HSE06 hybrid DFT run on BaAg2SiS2Te2 (C2) finished: lattice parameter a = 9.896 Å, b = 8.392 Å, c-axis length = 7.161 Å, volumetric mass density = 5.179 g/cm3, ⟨dNN⟩ = 2.498 Å, conventional-cell β = 130.9 deg
r2SCAN meta-GGA run on Ta3MoN2 (P3m1), biaxial ε∥ = -3%, (0001) plane finished: density of states within about 0.2 eV of the Fermi energy = 0.492 states/eV per atom, E_strained − E_unstrained = 20.92 meV/atom, average in-plane stress (tensile positive) = -9.380 GPa
r2SCAN+rVV10 run on Fr3IF2 (Immm) finished: electron mass parallel to the b-axis = 0.32 m₀, me* along a = 0.33 m₀, effective mass of electrons along the crystallographic c axis = 0.37 m₀
r2SCAN meta-GGA run on Sr2PtCu3 (Pmm2) finished: unscreened plasma energy of the conduction electrons = 4.37 eV, lowest bare plasma energy over all polarisations = 3.73 eV, lowest plasmon energy = 7.23 eV, solar absorptance of an opaque sample = 47 %, daylight transmission at 10 nm thickness = 37 %, hyperbolic bandwidth = 0.00 eV
r2SCAN meta-GGA run on Ag2InAl (Pmm2) finished: N(EF) = 0.25 per eV per atom
r2SCAN+rVV10 run on AgMg2InSe4 (Cm) finished: B/G = 3.36, longitudinal wave speed cL = 3.80 km s⁻¹, transverse acoustic velocity = 1.75 km s⁻¹, average elastic wave velocity vm = 1.98 km s⁻¹, θD = 197 K, minimum lattice contribution to the thermal conductivity = 0.46 W/mK
HSE06 hybrid DFT run on MoRh2 (Pnma) finished: theoretical bandgap = 0.00 eV; vs experiment: MoRh2 (ε, hexagonal, P63/mmc): band gap = 0 eV (a metal, no gap)
r2SCAN meta-GGA run on SrAuZn2Ge (I4mm) finished: product of resistivity and electron mean free path along the least favourable axis = 17.0 ×10⁻¹⁶ Ω m²
HSE06 hybrid DFT run on CuGaSnSe4 (I-4) finished: theoretical bandgap = 1.42 eV; vs experiment: CuGaSnSe4 (tetragonal): band gap = 1.42 eV
r2SCAN+rVV10 run on SrIn(BF4)F2 (P1) finished: principal EFG component Vzz at the Sr site = -6.56 ×10²¹ V/m², (Vxx − Vyy)/Vzz at the Sr site = 0.87, magnitude of e²qQ/h at the Sr site = 48.4 MHz, highest-frequency Sr NQR line = 7.55 MHz, principal EFG component Vzz at the In site = -19.8 ×10²¹ V/m², (Vxx − Vyy)/Vzz at the In site = 0.51
r2SCAN meta-GGA run on V2Te3 (R-3c) finished: principal EFG component Vzz at the V site = 1.50 ×10²¹ V/m², (Vxx − Vyy)/Vzz at the V site = 0.00, magnitude of e²qQ/h at the V site = 1.88 MHz, highest-frequency V NQR line = 0.404 MHz, principal EFG component Vzz at the Te site = 6.47 ×10²¹ V/m², (Vxx − Vyy)/Vzz at the Te site = 0.81
r2SCAN meta-GGA run on SrNi4Ge2 (I4/mcm) finished: imaginary part of the interband dielectric function at 0.5 eV = 57, imaginary part of the interband dielectric function at 0.75 eV = 43, imaginary part of the interband dielectric function at 1 eV = 27, imaginary part of the interband dielectric function at 1.25 eV = 22, imaginary part of the interband dielectric function at 1.5 eV = 19, imaginary part of the interband dielectric function at 2 eV = 8.6
GGA-PBEsol run on MnCoPtAl (F-43m) finished: formation energy per atom = -0.51 eV atom⁻¹
r2SCAN meta-GGA run on α-elemental boron, evaluated at temperature T = 300 K finished: phonon frequency at which cumulative κ_lat reaches 50% of the total = 174 cm⁻¹, phonon frequency at which cumulative κ_lat reaches 90% of the total = 369 cm⁻¹
r2SCAN meta-GGA run on Sr2Mg3H10 (C2/m) finished: energy above hull (E_hull) = 1 meV/atom, cohesive energy = 2.58 eV atom⁻¹, volumetric mass density = 2.50 g/cm3
r2SCAN meta-GGA run on Sc4GaS2 (Cmcm) finished: volume = 19.6 Å^3/atom
r2SCAN meta-GGA run on ErPtIn (P-62m) finished: N(EF) = 0.76 per eV per atom
r2SCAN+U+rVV10 run on MnIn2I8 (C2/m) finished: ΔE to next VB (same spin) = 0.00 eV
r2SCAN meta-GGA run on Y2Cr4Ge3C3 (C2/c) finished: free-carrier plasma frequency = 1.71 eV, √⟨v_F²⟩ = 3.19 ×10⁵ m/s, figure of merit ρ0λ = 60.3 ×10⁻¹⁶ Ω m², lowest Drude plasma frequency = 0.89 eV, ωp,max = 2.12 eV, electrical resistivity times electron mean free path (ρ·λ) for transport along the best axis = 42.6 ×10⁻¹⁶ Ω m²
r2SCAN meta-GGA run on EuRuRhGe2 (I-4m2) finished: magnitude of e²qQ/h at the Ge site = 34.6 MHz, highest-frequency Ge NQR line = 5.62 MHz
r2SCAN meta-GGA run on BaBi2SnS6 (R3) (remark: signs depend on the cell's orientation) finished: second-order nonlinear coefficient d31 = -50.9 pm/V, second-order nonlinear coefficient d33 = -44.8 pm/V, second-order nonlinear coefficient d22 = -25.3 pm/V, second-order nonlinear coefficient d11 = 3.28 pm/V
r2SCAN meta-GGA run on PdSn3 (Cmce) finished: avg. Bader vol. (Pd) = 19.8 Å3, avg. Bader vol. (Sn) = 24.0 Å3
r2SCAN meta-GGA run on TaNb2VIr4Ge4 (I-42m) finished: volumetric mass density = 11.70 g/cm3, energy relative to competing phases = 8 meV/atom, cohesive energy = 6.46 eV atom⁻¹
r2SCAN+D3(BJ) run on PtV2S4Se2 (C2/m), on the lattice of PtNb2S4Se2 finished: lowest optical phonon frequency at Γ (imaginary shown as negative) = 67.49 cm⁻¹
r2SCAN meta-GGA run on L10 AuCu (P4/mmm), +2% uniaxial strain along [100] (remark: doubtful) finished: E_strained − E_unstrained = 0.701 meV/atom
r2SCAN meta-GGA run on Li3Pd3Al2 (R3m) finished: product of resistivity and electron mean free path along the least favourable axis = 12.0 ×10⁻¹⁶ Ω m²
GGA-PBEsol run on ZrTi4N6 (Cmcm) finished: λep = 0.79, percentage of the electron-phonon coupling constant λ from the three lowest branches = 17 %, superconducting critical temperature Tc = 13 K, superconducting critical temperature Tc (anisotropic calculation) = 15 K, superconducting transition temperature from the McMillan formula = 14 K, Tc^AD = 15 K
HSE06+SOC run on calcium hafnium oxide (R-3c), n-type carriers finished: thermoelectric power (TEP) at 600 K with doping of 1e+18 per cubic centimetre = -528 μV/K, thermoelectric power (TEP) at 600 K with doping of 1e+19 per cubic centimetre = -332 μV/K, thermoelectric power (TEP) at 600 K with doping of 1e+20 per cubic centimetre = -159 μV/K, thermoelectric power (TEP) at 600 K with doping of 1e+21 per cubic centimetre = -84 μV/K
HSE06 hybrid DFT run on BiRuO4 (P21/c) finished: theoretical direct gap Eg^dir = 1.45 eV
HSE06+D3 run on zinc-blende indium(III) arsenide (F-43m) finished: magnetic moment = 0.00 μB per atom
r2SCAN+rVV10 with HSE06 band edges run on Sr2Ge2Se5 (P21/c), Br_Se center, 4e position (0.32, 0.51, 0.29), grown under conditions most conducive to this defect (remark: further charges may be stable) finished: defect formation energy ΔHD,q (q = +1, EF = EV) = -0.90 eV, defect formation energy ΔHD,q (q = -1, EF = EV) = 2.85 eV
r2SCAN meta-GGA run on InAl4As2Sb3 (Cm), +1% uniaxial strain along [010] finished: E_strained − E_unstrained = 0.751 meV/atom, uniaxial normal stress (compression negative) = 0.867 GPa